We ran r2SCAN+U on Rb2MnF5 (I4mm, #107) and found that its ΔE_f is -2.9 eV/atom.
We ran r2SCAN on Li2RhBeP2 (P-4m2, #115) and found that its net magnetic moment μ is 0.0 Bohr magnetons per atom.
When Ba2Bi2Nb3O12 (I4/mmm, #139) is calculated with r2SCAN, the ρ_calc is 7.28 g cm⁻³, the decomposition energy (negative if stable) is 49 meV/atom, the cohesive energy E_c is 5.90 eV/atom and the total DOS at the Fermi energy is 0.10 per eV per atom.
When TiNbCP (P4/mmm, #123) is calculated with PBE, the bulk modulus B is 197 GPa.
We ran r2SCAN on CsLi2Sn2Ge2 (R-3m, #166) and found that its ρ_calc is 4.67 g cm⁻³, its decomposition energy (negative if stable) is 83 meV/atom, its cohesive energy E_c is 2.81 eV/atom and its total DOS at the Fermi energy is 0.18 per eV per atom.
We ran r2SCAN+U on FeTa2VO8 (Imm2) and found that its ρ_calc is 7.42 g cm⁻³ and its decomposition energy (negative if stable) is 9 meV/atom.
We ran HSE06 on RbCdSb (P4/nmm, #129) and found that its calculated E_g^dir is 0.19 eV.
When NaCl-type magnesium selenide is calculated with PBEsol+D3, the hole eff. mass (directional harmonic avg.) is 0.348 m₀.
We ran PBEsol on delafossite CuAlO2 (R-3m) and found that its wavenumber of the lowest-lying optical phonon at the Brillouin zone centre (negative if imaginary) is 153.7 cm^-1, its lattice thermal conductivity at 300 K, averaged over x, y and z is 60.30 W/mK, its basal-plane (⊥ c) lattice thermal conductivity at T = 300 K is 54.50 W/mK, its κ_ph ∥ c at 300 K is 71.91 W/mK and its average lattice thermal conductivity of the isotopically pure crystal at 300 K is 61.18 W/mK. Measurements on CuAlO2 (R-3m) find a thermal conductivity of 3.5 W/(m K) (delafossite, 298 K, bulk material).
When Li4PbSnS4 (P3m1) is calculated with HSEsol, the volume per atom is 19 Å³/atom.
We ran r2SCAN+rVV10 on Cs2Li2CrSe4 (Ibam, #72) and found that its ρ_calc is 4.24 g cm⁻³, its decomposition energy (negative if stable) is 16 meV/atom and its cohesive energy E_c is 3.36 eV/atom.
When holmium hydride oxide (HoHO) (F-43m, #216) is calculated with HSE06 (remark: 4f levels left out), the calculated bandgap energy is 5.1 eV.
When NaPd2In (Cmmm) (no spin) is calculated with r2SCAN, the ΔE_f is -0.4 eV/atom.
We ran r2SCAN on Sc3MgRu2 (P4/mmm, #123) and found that its bulk modulus B is 85 GPa.
When manganese dioxide (MnO2) (Pbcn, #60) (start: r²SCAN) is calculated with spin-polarised G₀W₀@r2SCAN (with PBE+U's spin-orbit coupling added), the splitting between majority- and minority-spin CBMs in r²SCAN-based G0W0 with spin-orbit interaction is 0.00 eV.
We ran HSE06@PBE on CaGe2O5 (P-1) and found that its calculated bandgap energy is 4.5 eV.